Calculated properties

RuSe₂ (ruthenium diselenide) [C2/m, monoclinic], free-standing 2D crystal, 2 layers | HSE06+D3(BJ) (remark: doubtful: this k-mesh is coarse for a metal) | surface ionization energy: 5.5 eV
CuNa₂F₆ [P2₁/c, monoclinic] | r²SCAN | energy above hull: 11 meV/atom | cohesive energy: 3.38 eV/atom | density: 3.25 g/cm³
Pd₅Fe₂ [C2/c, monoclinic] | r²SCAN | bulk modulus: 174 GPa
B2 nickel monoaluminide(100) [Pm3̄m, cubic], outermost layer half a layer of Ni, subsurface Al | r²SCAN | tensile surface stress averaged over directions: 2.1 N/m